When Pd2CoGa in I4/mmm is calculated with DFT (r2SCAN), the unit cell volume (8 atoms) is 110.0 Å³.
When CsCl-type WTa is calculated with DFT (PBEsol), the unit cell volume (2 atoms) is 33.07 Å³.
When Re₄Y₂SiGeC₂ in Amm2 is calculated with MACE-MPA-0 (machine-learned potential), the unit cell volume is 319.1 Å³, the number of formula units Z is 2 and the volume per atom is 15.96 Å³.
When MgBa₄O₅ in Cmc2₁ is calculated with DFT (r2SCAN), the unit cell volume (40 atoms) is 802.8 Å³.